DFT results

| compound | symmetry | method | result |
|---|---|---|---|
| K₂Be₂Ir₂O₉ | P3̄m1, #164 | r²SCAN | cell volume V 187.3 Å³; number of atoms in the cell 15 |
| D88 Ti₅Si₃ | - | r²SCAN | volume of the conventional unit cell (Z = 2) 245.3 Å³ |
| Cd₂SbPO₆ | Cmcm, #63 | r²SCAN | unit cell volume (Z = 4) 579.1 Å³; volume per atom 14.48 Å³ |
| Mn₃CrCo₄Ge₄ | C2/m, #12 | PBEsol | cell volume (Z = 2) 282.4 Å³ |
| RbCu2H3Se2O10 | C2/m | r²SCAN | cell volume V (Z = 2) 429.8 Å³ |
| Co2Cu | I4/mmm | PBEsol | unit-cell volume (Z = 2) 77.04 Å³; volume per atom 12.84 Å³ |
| CdHgC₂S₆ | R3̄, #148 | r²SCAN+rVV10 | unit cell volume (hexagonal axes) 605.0 Å³; number of atoms in the cell 30 |
| TaCo₆Ti₅ | Cmmm, #65 | r²SCAN | unit-cell volume 324.5 Å³; number of atoms in the cell 24; volume per atom 13.52 Å³ |
| SnTaNbSO₅ | Cm, #8 | r²SCAN | unit cell volume (18 atoms) 300.0 Å³ |
| HfPtS₄ | P2/m, #10 | MACE-MPA-0+D3(BJ) (machine-learned potential) | conventional cell volume (Z = 1) 119.6 Å³ |
| CrRu₈ | I4/mmm, #139 | HSE03 | conventional cell volume 236.2 Å³; number of atoms in the cell 18; volume per atom 13.12 Å³ |
| cubic SrZrO3 | Pm-3m | MACE-MPA-0 (machine-learned potential) | unit cell volume (Z = 1) 73.90 Å³ |
| Al₄P₃As | R3̄m, #166 | GFN1-xTB (tight binding) | conventional cell volume (hexagonal axes) 409.7 Å³; number of atoms in the cell 24; volume per atom 17.07 Å³ |
| Ca₂VSbO₆ | Cmc2₁, #36 | r²SCAN | volume of the unit cell (40 atoms) 591.2 Å³ |
| Sc₃BiN | R3̄m, #166 | PET-OMat-S (machine-learned potential) | volume of the conventional unit cell (hexagonal axes) 274.8 Å³; number of formula units Z 3; volume per atom 18.32 Å³ |
| LuTaO4 | Cmmm | PBEsol | cell volume V 153.0 Å³; number of atoms in the cell 12 |